First-principles data

We ran DFT-r2SCAN on monoclinic BiRbSiS4 [P21/c, #14] and found that its magnetic moment per atom is 0.00 Bohr magnetons per atom.
When orthorhombic Bi2Ca4SrO2 [Pmm2, #25] is calculated with DFT-PBEsol, the average volume per atom is 24.6 Å³ per atom.
When trigonal Sn3Pd3Cu4Ag2 [P3m1, #156] is calculated with DFT-r2SCAN, the density of states within about 0.4 eV of the Fermi energy is 0.298 states/eV per atom.
We ran r2SCAN+rVV10 on TiAl(101) on HfO2(−111) (baddeleyite structure) (remark: this method failed a lab check: a work of adhesion's change between two substrates) and found that its ideal work of separation is 1.54 J/m2, its adhesion energy W_ad (capped at twice the metal's surface energy) is 1.54 J/m2 and its contact angle is 104 deg.
When rhombohedral HgCoC2O6 [R-3, #148] is calculated with r2SCAN+U, the magnetic moment per atom is 0.00 Bohr magnetons per atom.
When amorphous Si89Al11 oxynitride with 39% N is calculated with r2SCAN+rVV10 (remark: a learned potential made the glass; this method failed its lab check; its conductivities tend to be low), the κ_AF(100 K) is 0.464 W/(m K), the κ_AF(150 K) is 0.710 W/(m K), the κ_AF(200 K) is 0.894 W/(m K), the κ_AF(250 K) is 1.03 W/(m K), the κ_AF(400 K) is 1.28 W/(m K) and the κ_AF(500 K) is 1.36 W/(m K).
When monoclinic CoFCl [P21/m, #11] (spin spiral with a rotation angle of 90°) is calculated with rev-vdW-DF2, the largest atomic spin magnetic moment is 2.460 μ_B and the energy referenced to the solution from a parallel initial spin alignment is 78.23 meV per Co atom.
We ran DFT-r2SCAN on Nb5Si4 [Pnma] and found that its shear elastic modulus is 95 GPa and its Young modulus is 246 GPa.
We ran DFT-r2SCAN on monoclinic BiAg3F7 [Cm, #8] and found that its Θ_CW is 246 K.
When PtTe2 on PtSeTe is calculated with r2SCAN+rVV10, the adhesion energy is 14.28 meV Å⁻², the interlayer distance d is 3.775 Å and the dipole-induced potential step at the interface is 0.034 eV.
When hexagonal Ga3Ti5B [P63/mcm, #193] is calculated with DFT-r2SCAN, the shear elastic modulus is 101 GPa and the Young modulus is 240 GPa.
We ran r2SCAN+rVV10 on CaAg2SnS4 [I-42m] and found that its electron band mass is 0.28 mₑ.
When orthorhombic CuBaAsS3 [Pbam, #55] is calculated with r2SCAN shifted to the HSE06 gap, the calculated absorption onset relative to the band gap is 0.27 eV, the photon energy at which the direct absorption coefficient reaches 10 μm⁻¹ is 3.13 eV, the coefficient of direct absorption for 589 nm light is 0.00 per μm and the photovoltaic efficiency limit of a 0.5 μm film from direct optical transitions is 11.9 %.
When monoclinic NpK2RbBr6 [P21/c, #14] is calculated with r2SCAN+U, the average volume per atom is 38.8 Å³ per atom.
We ran r2SCAN+rVV10 on monoclinic Np2MgCs2S6 [C2/m, #12] and found that its m_h* (∥ b) is 12 mₑ and its hole effective mass at 7° from the a axis is 29 mₑ.
When Li2B6O9F2 [Cc] is calculated with DFT-r2SCAN, the ΔH_f is -2.68 eV per atom.